Computed values

V2Cl3F [C2/m]
functional: r2SCAN+U+rVV10
net magnetic moment: 0.00 μB/formula unit

SmTaO4 [C2/c]
functional: r2SCAN
remark: 4f moments left out
net magnetic moment: 0.00 μB/formula unit

ZnCrF<sub>6</sub> [R-3, #148]
functional: HISS
net magnetic moment: 2.0 μB/formula unit

Rb<sub>3</sub>Po<sub>4</sub>O<sub>12</sub> [Im-3m, #229]
functional: r2SCAN
net magnetic moment: 0.00 μB/formula unit

Y<sub>2</sub>Sc<sub>2</sub>O<sub>4</sub>(OH)<sub>2</sub>Se [R-3m, #166]
functional: vdW-DF-cx
net magnetic moment: 0.00 μB/formula unit

La5YGe4 [P21/m]
functional: r2SCAN
remark: the magnetic order is undecided
net magnetic moment: 0.00 μB/formula unit

Ni<sub>5</sub>B<sub>2</sub> [C2/c, #15]
functional: r2SCAN
net magnetic moment: 0.00 μB/formula unit

Li<sub>4</sub>Fe<sub>6</sub>O<sub>11</sub> [C2/m, #12]
functional: r2SCAN
net magnetic moment: 0.00 μB/formula unit

Co2Te3O8 [C2/c]
functional: PBE+U
net magnetic moment: 0.00 μB/formula unit

rock salt ZnO [Fm-3m, #225]
functional: r2SCANh
net magnetic moment: 0.00 μB/formula unit

BiOS [I4/mmm]
functional: r2SCAN+rVV10
net magnetic moment: 0.00 μB/formula unit

Ni<sub>3</sub>Ga<sub>7</sub> [Im-3m, #229]
functional: r2SCAN+rVV10
net magnetic moment: 0.00 μB/formula unit

CsLaTe<sub>2</sub> [R-3m, #166]
functional: PBE
net magnetic moment: 0.00 μB/formula unit

CaMnSn [P4/nmm, #129]
functional: PBEsol
remark: not the ground state
net magnetic moment: 3.72 μB/formula unit

PuTh3Ca4N8 [R-3m]
functional: r2SCAN
net magnetic moment: 4.0 μB/formula unit

TlGa<sub>19</sub>As<sub>20</sub> [I-4, #82]
functional: r2SCANh
net magnetic moment: 0.00 μB/formula unit

Y<sub>8</sub>IrS<sub>3</sub> [P6<sub>3</sub>mc, #186]
functional: r2SCAN+rVV10
net magnetic moment: 0.95 μB/formula unit

Ca<sub>8</sub>Ni<sub>15</sub>O<sub>20</sub>(PO<sub>6</sub>)(O<sub>2</sub>)<sub>7</sub> [Pm, #6]
functional: r2SCAN+U
remark: the magnetic order is undecided
net magnetic moment: 0.27 μB/formula unit

Cd7P2O4S6F4 [P-4]
functional: r2SCAN+rVV10
net magnetic moment: 0.00 μB/formula unit

ScInN<sub>2</sub> [P-4m2, #115]
functional: r2SCAN
net magnetic moment: 0.00 μB/formula unit

Sn<sub>2</sub>MnTe<sub>4</sub> [C2/m, #12]
functional: PBEsol
remark: other calculations of this phase find no net moment
net magnetic moment: 3.57 μB/formula unit

SbOF<sub>3</sub> [P4<sub>2</sub>/mnm, #136]
functional: r2SCAN+D4
net magnetic moment: 0.00 μB/formula unit

Ni<sub>2</sub>OSBr<sub>2</sub> [Pmm2, #25]
functional: LDA
net magnetic moment: 0.28 μB/formula unit

Ba<sub>2</sub>HgWO<sub>6</sub> [R-3, #148]
functional: HSEsol
net magnetic moment: 0.00 μB/formula unit